| Compound | Space group | Method | Remark | Result |
|---|---|---|---|---|
| ZrTeS | R3m | r2SCAN+rVV10 | - | reflectance at 450 nm 26 %; reflectance at 550 nm 38 %; reflectance at 633 nm 49 %; reflectance at 650 nm 51 % |
| amorphous As20In18Se62 | - | r2SCAN with HSE06's shift | a learned potential made the glass | index of refraction at 1550 nm 2.918 |
| ZrTi3Sb4 | R3 | DFT-r2SCAN | - | V/N 20.5 A^3/atom |
| La2MgAg3Al4 | P-4m2 | DFT-r2SCAN | - | Re(ε) at 633 nm -2.4; ε″(633 nm) 18 |